Computed values

Calculations on F7K3Sn (Cm) with r²SCAN shifted to the HSE06 gap yield a photon energy hν at the 1 per micron onset of direct absorption of 7.17 eV, a theoretical absorption edge offset above Eg of 0.57 eV, a photon energy hν at the 10 per micron onset of direct absorption of 8.08 eV, an optical absorption coefficient for vertical transitions at a wavelength of 589 nm of 0.00 per μm and a theoretical maximum power conversion efficiency of a 0.5 μm thick solar cell from direct absorption of 0.0 %.
Calculations on FeGa3La4O12 (P-1) with r²SCAN+U yield a conduction-band effective mass along the [110] axis of 5.7 m_e.
With DFT-r2SCAN, we obtain for Cu13Si2 (P-1) a 44 component of the elastic stiffness tensor in Voigt notation of 42.2 GPa, a 55 component of the elastic stiffness tensor in Voigt notation of 64.2 GPa, a 66 component of the elastic stiffness tensor in Voigt notation of 48.1 GPa, a 14 component of the elastic stiffness tensor in Voigt notation of 0.1 GPa, a 15 component of the elastic stiffness tensor in Voigt notation of 5.7 GPa and a 16 component of the elastic stiffness tensor in Voigt notation of -29.7 GPa.
Calculations on Pb2SeS (R-3m) with r²SCAN+rVV10 yield a calculated density of 7.91 g/cm3, an energy relative to the most stable decomposition products of 4 meV per atom and an atomization energy per atom of 3.66 eV atom⁻¹.
Calculations on Ta(110) on ZrO2-ended BaZrO3(001) (cubic perovskite structure) with r²SCAN+rVV10 yield a film–substrate separation of 2.10 Å.
With r²SCAN+U, we obtain for TlFeOsO6 (P312) a Js of 0.34 T and a spin polarization P at the Fermi energy of -74 %.
With DFT-r2SCAN, we obtain for Mn4TiV3 (Pmmm) (remark: metallic, and in good metals electrons carry most of the heat) a Pugh's ratio B/G of 0.88, a longitudinal wave velocity of 5.03 km/s, a shear-wave speed cs of 3.38 km/s, an average elastic wave velocity vm of 3.69 km/s, a T_Debye of 464 K and a κ_min of 1.2 W m-1 K-1.
With r²SCAN with spin–orbit coupling, we obtain for Sr3Al2Ge4 (C2/m) (remark: The undoped crystal's own electrons and holes change the coefficient by 10 μV/K or more up to 10¹⁹ per cm³ at 300 K, up to 10²⁰ at 600 K and up to 10²⁰ at 900 K, and the second set's often at heavier doping and lower temperature too. Those values, of which some even have their sign reversed, hang on the overlap, and on giving electrons and holes the same relaxation time. r2SCAN can close a real gap. HSE06 gives these bands no gap) an intrinsic carrier concentration at room temperature of 1.4e+19 cm^-3, an intrinsic carrier concentration at 600 K of 3.2e+19 cm^-3 and an intrinsic carrier concentration at 900 K of 6.3e+19 cm^-3.
Calculations on K4TeSe (P4/mmm) with DFT-HSE06 yield a wavenumber of the lowest-lying optical phonon at the Brillouin zone centre (negative if imaginary) of 66.79 cm⁻¹.
Calculations on Co3InSn2 (P6/mmm) with DFT-PBEsol yield a modulus of rigidity of 66 GPa and a tensile modulus of 171 GPa.
With r²SCAN+rVV10, we obtain for a-AlTiOx (Al:Ti = 87:13) (remark: a learned potential made the glass) a mass density (ρ) of 3.26 g/cm3.
Calculations on CsTiI3 (C2/c) with r²SCAN+U+rVV10 and PBEsol+U yield a largest ωLO among the polar modes of 213 cm⁻¹.
Calculations on Cs2NpTe3 (Cmcm) with r²SCAN+rVV10 yield a cesium 5p occupation number per atom of 6.0, a band center ε_5p − E_VBM of occupied Cs states of -8.71 eV, a neptunium 6d occupation number per atom of 2.2, a neptunium 5f occupation number per atom of 4.1, a band center ε_5f − E_VBM of occupied Np states of -0.58 eV and a tellurium 5s occupation number per atom of 1.8.
With Boltzmann equation in r²SCAN+rVV10, we obtain for Ba3Cd2P4 (C2/m) a wave-like tunneling fraction of the lattice thermal conductivity at room temperature from the Boltzmann transport equation with r2SCAN of 4.33 % and an average relative linewidth ⟨Γ/ω⟩ at room temperature from the r2SCAN phonon Boltzmann equation of 2.15 %.
Calculations on FeNi9Si2 (P4/mmm) with DFT-r2SCAN yield a mean Fe Bader volume of 9.9 Å³, a mean Ni Bader volume of 10.6 Å³ and a mean Si Bader volume of 10.9 Å³.
With DFT-PBEsol, we obtain for GaMgZr2 (P4/mmm) (remark: doubtful) an average band velocity magnitude at EF of 3.436 10⁵ m/s and a Drude plasma energy ħω_p along the c axis of 3.135 eV.
Calculations on BCa2HN2 (Pnma) with DFT-r2SCAN (remark: without LO-TO splitting) yield a maximum zone-center phonon frequency (no LO-TO splitting) of 1818 cm⁻¹.
Calculations on TiCuB (Cmcm) (-2.25% biaxial strain in the (001) plane) with DFT-r2SCAN yield a largest B–ligand distance in the first coordination shell of 1.766 Å and a strain component in the direction normal to (001) of 1.357 %.
With DFT-r2SCAN, we obtain for Al2Ga4O9 (P-3c1) (absolute temperature 600 K) a phonon thermal conductivity (κph) of 6.0 W m-1 K-1, an isotopically pure lattice thermal conductivity of 6.0 W m-1 K-1, a phonon thermal conductivity for a grain size of 100 nm of 4.4 W m-1 K-1, a phonon thermal diffusivity of 1.5 mm²/s, a constant-volume heat capacity of 4.06 MJ/(m³ K) and an anharmonic phonon line width in % of frequency (heat-capacity-weighted average) of 3.5.
Calculations on InRhPdZn (F-43m) with DFT-PBEsol yield a wavenumber of the lowest-lying optical phonon at the Brillouin zone centre (negative if imaginary) of 139.0 cm⁻¹.
With DFT-HSE06, we obtain for a Ba vacancy (V_Ba) in BaO9RbScSi3 (P21/c) (remark: further charges may be stable) a (0/-1) defect level above the top of the valence band of 0.81 eV, a (0/-1) defect level below the bottom of the conduction band of 5.69 eV, a (-1/-2) defect level above the top of the valence band of 1.18 eV and a (-1/-2) defect level below the bottom of the conduction band of 5.32 eV.
Calculations on CuS2Ta (P63mc) with DFT-r2SCAN yield an avg. Bader charge (Cu) of 0.53 e, an avg. Bader charge (Ta) of 1.59 e and an avg. Bader charge (S) of -1.06 e.
Calculations on W5Si3 (P4/nmm) with DFT-r2SCAN yield a minimum plasma frequency over all directions of 1.81 eV, a max. eigenvalue of the ωp tensor of 3.15 eV, an ωp (E ∥ a) of 3.15 eV, a ħω_p,b of 3.15 eV, a ħω_p,c of 1.81 eV and an rms Fermi velocity of 3.87 10⁵ m/s.
Calculations on Ag3TaSe4 (P-43m) with r²SCAN+rVV10 (remark: without LO-TO splitting) yield a maximum zone-center phonon frequency (no LO-TO splitting) of 250 cm⁻¹.
Calculations on CoH4Rb (C2/m) with DFT-r2SCAN yield an electric field gradient Vzz at Rb of 3.81 ×10²¹ V/m², a Rb quadrupolar asymmetry parameter ηQ of 0.58, an absolute value of the nuclear quadrupole coupling constant of rubidium of 12.3 MHz, a highest pure quadrupole resonance frequency of rubidium of 6.48 MHz, an electric field gradient Vzz at Co of 9.95 ×10²¹ V/m² and a Co quadrupolar asymmetry parameter ηQ of 0.09.
Calculations on GaOSc4Sn (Cmcm) with DFT-r2SCAN yield a D(EF) with spin-orbit interaction of 0.54 per eV per atom.
Calculations on Mn2NiPd9 (P4/mmm) with DFT-r2SCAN yield an atomization energy per atom of 4.23 eV atom⁻¹ and a calculated density of 10.69 g/cm3.
With DFT-r2SCAN, we obtain for RbKZrO3 (C2/c) an E_hull of 8 meV per atom, an atomization energy per atom of 5.31 eV atom⁻¹ and a calculated density of 3.77 g/cm3.
Calculations on Br6GaHo (P-1) with r²SCAN+rVV10 yield a formation energy per atom of -1.51 eV atom⁻¹.
Calculations on AsNi9Sb2 (P4/mmm) with DFT-r2SCAN yield a dNN(Ni–As) of 2.50 Å, a nearest-neighbour spacing d(Ni–Ni) of 2.50 Å and a dNN(Ni–Sb) of 2.59 Å.
Calculations on Sr3Mg2Au3Sn (Amm2) with HSE03 yield a theoretical band gap Eg of 0.00 eV.
With HSE06 with spin–orbit coupling, we obtain for conduction electrons in BaS2 (C2/c) a Seebeck coefficient S at T = 900 K and doping concentration 1e+18 cm⁻³ of -766 μV K⁻¹, a Seebeck coefficient S at T = 900 K and doping concentration 1e+19 cm⁻³ of -568 μV K⁻¹, a Seebeck coefficient S at T = 900 K and doping concentration 1e+20 cm⁻³ of -369 μV K⁻¹ and a Seebeck coefficient S at T = 900 K and doping concentration 1e+21 cm⁻³ of -167 μV K⁻¹.